When cubic calcium oxide (100) grown on tetragonal BST50(110) [perovskite (100)] is calculated with r2SCAN+rVV10 with HSE06 band edges, the hole barrier from CaO into BaSrTi$_2$O$_6$ is -0.769 eV and the electron barrier from BaSrTi$_2$O$_6$ into CaO is 1.24 eV.
We ran DFT (r2SCAN) on Fe$_2$Co$_4$AlSi in P4/nmm, no. 129 (in the unit cell of Fe$_2$Co$_4$AlGa) and found that its net magnetic moment μ is 1.38 μB/atom. When Co2FeAl0.5Si0.5 (alloy, Heusler, Fm-3m) is measured, the saturation moment per atom is 1.38 μB (epitaxial film, SQUID magnetometry).
We ran r2SCAN+D4 on SbSiTe3 in R-3 and found that its density is 5.40 g/cm3 and its energy relative to competing phases is -22 meV per atom.
When TiVP in P-62m is calculated with DFT (PBEsol) (remark: doubtful), the basal-plane resistivity due to electron-phonon scattering at 300 K is 207.1 μΩ cm, the ρ$_{ph}$(300 K) along c is 92.54 μΩ cm, the electron-phonon mass enhancement parameter λ is 0.855 and the conduction-electron mean free path at 300 K is 1.186 nm.
We ran r2SCAN+rVV10 on AgSi$_3$As$_5$ in P2$_1$/m, no. 11 and found that its density is 4.81 g/cm3, its energy relative to competing phases is 87 meV per atom, its atomisation energy per atom is 3.67 eV per atom and its electronic DOS g(E$_F$) is 0.16 per eV per atom.
When Ca$_4$NF$_5$ in Immm, no. 71 is calculated with DFT (r2SCAN), the electric field gradient (EFG) V$_{zz}$ at nitrogen nuclei is 1.59 ×10²¹ V/m², the EFG asymmetry parameter η at the N site is 0.29, the magnitude of e²qQ/h at the N site is 0.784 MHz and the highest NQR transition frequency for N is 0.646 MHz.
When TaCoNiGa in F-43m is calculated with hybrid DFT (HSE06) (remark: doubtful: a missing or small moment may come from starting with too little spin, or none), the mean atomic volume is 12.8 Å3/atom.
When Au$_6$Al in R-3, no. 148 is calculated with SevenNet-l3i5 (machine-learned potential), the lowest ω$_{opt}$(Γ) (< 0 if imaginary) is -36.95 1/cm.
When ZnCr2O7 in P21 is calculated with DFT (r2SCAN), the r²SCAN bandgap excluding SOC is 2.69 eV.
When La$_6$In$_5$Ga in Cmmm, no. 65 is calculated with DFT (r2SCAN), the lightness (L*) is 83, the CIELAB red-green coordinate a* is -5, the CIELAB b* is 2 and the chroma C* is 5.
We ran r2SCAN with HSE06 band edges on PdGe on Cd2SeTe(001) (remark: this method failed a lab check: a barrier's change between two contacts on one III–V crystal; this method failed a lab check: a barrier's change between two nitrides or other such compounds on Si or Ge) and found that its n-type Schottky barrier height is 0.07 eV and its p-type Schottky barrier height is 1.03 eV.
We ran DFT (r2SCAN) on Ca$_2$SnS$_3$ in Immm, no. 71 and found that its energy separation between the two highest valence bands is 1.98 eV.
We ran r2SCAN+rVV10 on a neutral Bi vacancy in SrCaZnBi2 in Cmc21 (site 4a at 0 0.43 0.51, Bi-rich) and found that its ΔE$_f$ without atomic relaxation is 3.00 eV and its ΔM$_{tot}$ is 0.9 Bohr magnetons.
We ran hybrid DFT (HSE06) on a Mo-on-Lu antisite defect (Mo$_{\mathrm{Lu}}$) in orthorhombic lutetium molybdate and found that its (+/0) level relative to the valence band maximum is 3.21 eV and its (+/0) level's depth below the conduction band minimum is 2.28 eV.
When MgSbTe$_3$ in R3m, no. 160 is calculated with DFT (r2SCAN), the mean atomic volume is 30.4 Å3/atom.
We ran r2SCAN+U+rVV10 on C$_{22}$H$_{34}$CoN$_2$O$_{20}$Zn in P-1, no. 2 and found that its effective mass of electrons is 9.20 m_e.